DFT results

Calculations on conduction electrons in Sn3S4 (C2/m, monoclinic) with HSE06 + spin-orbit coupling yield a maximum power factor divided by relaxation time at room temperature with a Seebeck coefficient magnitude of at least 100 μV/K of 3.3 ×10¹⁰ W/(m K² s) and a maximum power factor divided by relaxation time at 600 K with a Seebeck coefficient magnitude of at least 100 μV/K of 37 ×10¹⁰ W/(m K² s).
Calculations on electrons in Zn4B6O12Te (I-43m) with HSE06 + spin-orbit coupling yield a (PF/τ)_max (300 K) of 2.7 ×10¹⁰ W/(m K² s), a (PF/τ)_max (600 K) of 7.3 ×10¹⁰ W/(m K² s) and a (PF/τ)_max (900 K) of 13 ×10¹⁰ W/(m K² s).
Calculations on conduction electrons in Ba2YCu5S6 (C2/m, monoclinic) with r²SCAN + spin-orbit coupling (remark: The undoped crystal's own electrons and holes change the coefficient by 10 μV/K or more up to 10¹⁸ per cm³ at 900 K, and the second set's often at heavier doping and lower temperature too. Those values hang on the gap, and on giving electrons and holes the same relaxation time. r2SCAN usually makes a gap too narrow. HSE06 gives these bands a gap of 1.83 eV) yield a maximum power factor divided by relaxation time at 600 K with a Seebeck coefficient magnitude of at least 100 μV/K of 13 ×10¹⁰ W/(m K² s).
Calculations on hole carriers in Ta2NiSe7 (C2/m, monoclinic) with r²SCAN + spin-orbit coupling (remark: The undoped crystal's own electrons and holes change the coefficient by 10 μV/K or more up to 10²⁰ per cm³ at 300 K, up to 10²¹ at 600 K and up to 10²¹ at 900 K, and the second set's often at heavier doping and lower temperature too. Those values, of which some even have their sign reversed, hang on the overlap, and on giving electrons and holes the same relaxation time. r2SCAN can close a real gap. HSE06 gives these bands no gap) yield a (PF/τ)_max (300 K) of 2.0 ×10¹⁰ W/(m K² s), a (PF/τ)_max (600 K) of 4.6 ×10¹⁰ W/(m K² s) and a (PF/τ)_max (900 K) of 6.2 ×10¹⁰ W/(m K² s).
With r²SCAN + spin-orbit coupling, we obtain for electrons in Sr(AsF6)F (P-1) a (PF/τ)_max (300 K) of 4.0 ×10¹⁰ W/(m K² s), a (PF/τ)_max (600 K) of 10 ×10¹⁰ W/(m K² s) and a (PF/τ)_max (900 K) of 16 ×10¹⁰ W/(m K² s).
Calculations on hole carriers in PbCN2 (Pnma, orthorhombic) with HSE06 + spin-orbit coupling yield a (PF/τ)_max (300 K) of 33 ×10¹⁰ W/(m K² s), a (PF/τ)_max (600 K) of 70 ×10¹⁰ W/(m K² s) and a (PF/τ)_max (900 K) of 98 ×10¹⁰ W/(m K² s).
Calculations on hole carriers in CaAgSeF (P4/nmm, tetragonal) with r²SCAN + spin-orbit coupling yield a (PF/τ)_max (300 K) of 16 ×10¹⁰ W/(m K² s), a (PF/τ)_max (600 K) of 39 ×10¹⁰ W/(m K² s) and a (PF/τ)_max (900 K) of 57 ×10¹⁰ W/(m K² s).
With r²SCAN + spin-orbit coupling, we obtain for hole carriers in Ba2ZnHfS5 (Cmc21, orthorhombic) (remark: The undoped crystal's own electrons and holes change the coefficient by 10 μV/K or more up to 10¹⁸ per cm³ at 900 K, and the second set's often at heavier doping and lower temperature too. Those values hang on the gap, and on giving electrons and holes the same relaxation time. r2SCAN usually makes a gap too narrow. HSE06 gives these bands a gap of 1.90 eV) a (PF/τ)_max (300 K) of 5.6 ×10¹⁰ W/(m K² s) and a (PF/τ)_max (900 K) of 21 ×10¹⁰ W/(m K² s).
Calculations on conduction electrons in CsDyS2 (P63/mmc, hexagonal) with r²SCAN + spin-orbit coupling yield a (PF/τ)_max (300 K) of 11 ×10¹⁰ W/(m K² s), a (PF/τ)_max (600 K) of 30 ×10¹⁰ W/(m K² s) and a (PF/τ)_max (900 K) of 51 ×10¹⁰ W/(m K² s).
Calculations on hole carriers in Al4CON2 (I-42m, tetragonal) with r²SCAN + spin-orbit coupling yield a (PF/τ)_max (300 K) of 13 ×10¹⁰ W/(m K² s), a (PF/τ)_max (600 K) of 34 ×10¹⁰ W/(m K² s) and a (PF/τ)_max (900 K) of 53 ×10¹⁰ W/(m K² s).
With HSE06 + spin-orbit coupling, we obtain for hole carriers in 2H-WS2 (P63/mmc, hexagonal) a maximum power factor divided by relaxation time at room temperature with a Seebeck coefficient magnitude of at least 100 μV/K of 3.1 ×10¹⁰ W/(m K² s) and a maximum power factor divided by relaxation time at 600 K with a Seebeck coefficient magnitude of at least 100 μV/K of 11 ×10¹⁰ W/(m K² s).
Calculations on electrons in Au3SnP7 (P21/m) with HSE06 + spin-orbit coupling yield a maximum power factor divided by relaxation time at 600 K with a Seebeck coefficient magnitude of at least 100 μV/K of 13 ×10¹⁰ W/(m K² s) and a maximum power factor divided by relaxation time at 900 K with a Seebeck coefficient magnitude of at least 100 μV/K of 27 ×10¹⁰ W/(m K² s).
With r²SCAN + spin-orbit coupling, we obtain for holes in Ag2ScInO4 (P-3m1) (remark: The undoped crystal's own electrons and holes change the coefficient by 10 μV/K or more up to 10¹⁸ per cm³ at 900 K, and the second set's often at heavier doping and lower temperature too. Those values hang on the gap, and on giving electrons and holes the same relaxation time. r2SCAN usually makes a gap too narrow. HSE06 gives these bands a gap of 2.16 eV) a (PF/τ)_max (300 K) of 35 ×10¹⁰ W/(m K² s), a (PF/τ)_max (600 K) of 64 ×10¹⁰ W/(m K² s) and a (PF/τ)_max (900 K) of 84 ×10¹⁰ W/(m K² s).
With HSE06 + spin-orbit coupling, we obtain for conduction electrons in CdGeO3 ilmenite (R-3, rhombohedral) a (PF/τ)_max (300 K) of 2.0 ×10¹⁰ W/(m K² s), a (PF/τ)_max (600 K) of 5.6 ×10¹⁰ W/(m K² s) and a (PF/τ)_max (900 K) of 10 ×10¹⁰ W/(m K² s).
Calculations on hole carriers in TcO3F (P21/c, monoclinic) with r²SCAN + spin-orbit coupling (remark: The holes are so heavy that they may hop rather than move in bands, which the calculation assumes) yield a (PF/τ)_max (300 K) of 13 ×10¹⁰ W/(m K² s).
Calculations on conduction electrons in K2PdF6 (P-3m1, trigonal) with HSE06 + spin-orbit coupling yield a (PF/τ)_max (300 K) of 25 ×10¹⁰ W/(m K² s), a (PF/τ)_max (600 K) of 26 ×10¹⁰ W/(m K² s) and a (PF/τ)_max (900 K) of 24 ×10¹⁰ W/(m K² s).